Calculated properties

DFT (PBEsol) gives SrRuTeO6 (P312) a largest spin moment on one atom of 1.236 μB.

HSE06 hybrid DFT predicts that the BaCuCoF6(100) surface (C2) (11.2 Å film) has a largest spin moment on one atom of 2.762 μB.

r2SCAN+rVV10 gives LiFeBr4 (I-4) (remark: doubtful: it relaxed to a cell whose proportions differ from the given one's by over 8%) a largest spin moment on one atom of 3.860 μB.